First-principles data

We ran PBEsol+D3(BJ) on a neutral copper interstitial defect in RbAuC2 (space group No. 123) (32-atom cell, chemical potentials of the pure elements) (remark: doubtful: it includes the strain energy of another functional's geometry) and found that its ΔEf is 1.72 eV.
We ran MACE-MPA-0 (machine-learned potential) on the neutral antimony self-interstitial in In5Al3As6Sb2 (space group No. 1) (32-atom cell, chemical potentials of the pure elements) (remark: doubtful: the cell, or its vacuum, may be too small for this result) and found that its ΔEf is 2.97 eV.
We ran PBEsol on the neutral aluminum self-interstitial in Y2ScNiCu2Al3 (space group No. 38) (36-atom cell, chemical potentials of the pure elements) and found that its ΔEf is 1.20 eV.
We ran rev-vdW-DF2 on the neutral aluminum self-interstitial in Nb4AlC2As (space group No. 187) (32-atom cell, chemical potentials of the pure elements) (remark: doubtful: it includes the strain energy of another functional's geometry) and found that its ΔEf is 0.99 eV.
We ran HSE06+D3(BJ) on a neutral missing selenium atom (site 4 of 4) in Pt2SSe2Te (space group No. 6) (24-atom cell, chemical potentials of the pure elements) (remark: doubtful: it includes the strain energy of another functional's geometry) and found that its ΔEf is 2.78 eV.
When a neutral missing rubidium atom in Rb2TiF6 (space group No. 186) (2b site (1/3, 2/3, 0.23), Rb-rich conditions) is calculated with r²SCAN, the ΔEf is 7.79 eV.
When a neutral missing copper atom in CsNa2CuS2 (space group No. 107) (30-atom cell, chemical potentials of the pure elements) is calculated with AM05 (remark: doubtful: it includes the strain energy of another functional's geometry), the ΔEf is 0.85 eV.
When a neutral missing yttrium atom in La3YIr8 (space group No. 160) (Y-rich chemical potentials) is calculated with r²SCAN, the ΔEf is 3.17 eV.
When a neutral missing hafnium atom in Hf5MoN6 (space group No. 12) (Hf-rich chemical potentials) is calculated with r²SCAN, the ΔEf is 0.40 eV.
We ran N12 on a neutral Ni-on-Ge antisite (site 2 of 4) in Pt3Ni5Ge5Si3 (space group Cm) (32-atom cell, from the pure elements) (remark: doubtful: it includes the strain energy of another functional's geometry) and found that its ΔEf is 1.54 eV.
When a neutral missing rubidium atom (8-fold site) in Rb3PtO4 (space group No. 139) (32-atom cell, chemical potentials of the pure elements) is calculated with r2SCAN+rVV10, the ΔEf is 3.80 eV.
We ran HSE06 on a neutral Cd-on-Zn antisite (next to 1 Se and 3 Te) in Cd2Zn2SeTe3 (space group Pm) (32-atom cell, from the pure elements) (remark: doubtful: it includes the strain energy of another functional's geometry) and found that its ΔEf is 0.14 eV.
When a neutral Sc vacancy in Sc2Fe3Si (space group P63/mmc) (Sc-rich) is calculated with r²SCAN, the ΔEf is 3.51 eV.
When a neutral missing rubidium atom in Rb2MnHgCl6 (space group No. 148) (30-atom cell, chemical potentials of the pure elements) is calculated with PBEsol (remark: not the ground state), the ΔEf is 3.70 eV.
When a neutral N vacancy in La3InN (space group Cmcm) (N-rich) is calculated with r²SCAN, the ΔEf is 3.33 eV.
We ran BEEF-vdW on a neutral Se interstitial in AgInSe2O8 (space group C2/m) (36-atom cell, from the pure elements) (remark: doubtful: it includes the strain energy of another functional's geometry) and found that its ΔEf is 0.79 eV.